r²SCAN+rVV10 predicts that RbSrNb2O6 (P4/mmm) has a net moment of 0.00 μB/formula unit.
r²SCAN+rVV10 gives Rb2NbI4Br2 (C2/m) a net moment of 0.00 μB/formula unit.
r²SCAN gives Ni2WO6 (P42/mnm) (remark: other calculations of this phase find no net moment) a net moment of 2.01 μB/formula unit.
r²SCAN+rVV10 gives YSc2SbTe3 (P21/m) a net moment of 0.00 μB/formula unit.
PBEsol+D3(BJ)+U+SOC predicts that Cs2Eu2AsSb (P4mm) (remark: another spin order may be lower) has a net moment of 13.93 μB/formula unit.
WC gives MgCoSn (P4/nmm) a net moment of 0.00 μB/formula unit.
r²SCANh gives YGG (yttrium gallium garnet) a net moment of 0.00 μB/formula unit.
r²SCAN+rVV10 predicts that RbVN2 (I-42d) has a net moment of 0.00 μB/formula unit.
r²SCAN+rVV10 predicts that AgAsSe (Pnma) has a net moment of 0.00 μB/formula unit.
r²SCAN predicts that Fe3Rh (Fm-3m) has a net moment of 9.58 μB/formula unit.
LDA predicts that WCo4Pt (F-43m) (remark: another spin order may be lower) has a net moment of 2.23 μB/formula unit.
AM05 predicts that LaYMo2O8 (I-4m2) (remark: another spin order may be lower) has a net moment of 1.89 μB/formula unit.
r²SCAN predicts that CuZn3InS5 (P1) has a net moment of 0.00 μB/formula unit.
r²SCAN+rVV10 predicts that HgReO3 (Pn-3) has a net moment of 0.00 μB/formula unit.
r²SCAN gives nickel(II) telluride (NiTe) (R3m) a net moment of 0.00 μB/formula unit.
HSEsol gives PbMg3Cd8Te12 (P1) a net moment of 0.00 μB/formula unit.